* MnAgCs2Cl5 in Pmn21: r2SCAN maximal altermagnetic spin-splitting energy 0.31 eV, average altermagnetic (AM) splitting of opposite-spin bands 0.046 eV, E(lowest non-altermagnetic order) − E(lowest altermagnetic order) 0.7 meV per magnetic atom
* Fe3ZnO4 in P42/mmc: r2SCAN+U maximal altermagnetic spin-splitting energy 1.66 eV, average altermagnetic (AM) splitting of opposite-spin bands 0.514 eV, E(lowest non-altermagnetic order) − E(lowest altermagnetic order) 0.3 meV per magnetic atom
* MnCdCl4 in Fdd2: r2SCAN+U maximal altermagnetic spin-splitting energy 0.43 eV, average altermagnetic (AM) splitting of opposite-spin bands 0.043 eV, E(lowest non-altermagnetic order) − E(lowest altermagnetic order) 2.4 meV per magnetic atom
* PdF2-type cobaltous fluoride: r2SCAN+U maximal altermagnetic spin-splitting energy 0.15 eV, average altermagnetic (AM) splitting of opposite-spin bands 0.025 eV, E(lowest non-altermagnetic order) − E(lowest altermagnetic order) 0.1 meV per magnetic atom
* Fe2PO4Cl in Fddd: r2SCAN+U maximal altermagnetic spin-splitting energy 0.65 eV, average altermagnetic (AM) splitting of opposite-spin bands 0.212 eV, E(lowest non-altermagnetic order) − E(lowest altermagnetic order) 11.2 meV per magnetic atom
* MnTiO4 in I41/a: r2SCAN+U maximal altermagnetic spin-splitting energy 0.24 eV, average altermagnetic (AM) splitting of opposite-spin bands 0.031 eV, E(lowest non-altermagnetic order) − E(lowest altermagnetic order) 0.8 meV per magnetic atom
* FeZnI2F2 in I4122: r2SCAN+U maximal altermagnetic spin-splitting energy 0.57 eV, average altermagnetic (AM) splitting of opposite-spin bands 0.111 eV, E(lowest non-altermagnetic order) − E(lowest altermagnetic order) 4.0 meV per magnetic atom
* iron(III) oxyhydroxide in I41md: r2SCAN maximal altermagnetic spin-splitting energy 0.37 eV, average altermagnetic (AM) splitting of opposite-spin bands 0.066 eV, E(lowest non-altermagnetic order) − E(lowest altermagnetic order) 10.4 meV per magnetic atom
* SrCuCoF7 in C2/c: r2SCAN maximal altermagnetic spin-splitting energy 0.31 eV, average altermagnetic (AM) splitting of opposite-spin bands 0.073 eV, E(lowest non-altermagnetic order) − E(lowest altermagnetic order) 19.9 meV per magnetic atom
* CuFeO5As in Pnma: r2SCAN maximal altermagnetic spin-splitting energy 0.15 eV, average altermagnetic (AM) splitting of opposite-spin bands 0.015 eV, E(lowest non-altermagnetic order) − E(lowest altermagnetic order) 0.8 meV per magnetic atom
* MnMgF4 in I41md: r2SCAN+U maximal altermagnetic spin-splitting energy 0.25 eV, average altermagnetic (AM) splitting of opposite-spin bands 0.060 eV, E(lowest non-altermagnetic order) − E(lowest altermagnetic order) 4.4 meV per magnetic atom
* TcOF2 in Cc: r2SCAN maximal altermagnetic spin-splitting energy 0.11 eV, average altermagnetic (AM) splitting of opposite-spin bands 0.023 eV, E(lowest non-altermagnetic order) − E(lowest altermagnetic order) 5.6 meV per magnetic atom
* FeBr2F in C2/c: r2SCAN+U+rVV10 maximal altermagnetic spin-splitting energy 0.38 eV, average altermagnetic (AM) splitting of opposite-spin bands 0.034 eV, E(lowest non-altermagnetic order) − E(lowest altermagnetic order) 43.6 meV per magnetic atom
* Ba2Ni2O5 in Amm2: r2SCAN+U maximal altermagnetic spin-splitting energy 0.08 eV, average altermagnetic (AM) splitting of opposite-spin bands 0.012 eV, E(lowest non-altermagnetic order) − E(lowest altermagnetic order) 0.5 meV per magnetic atom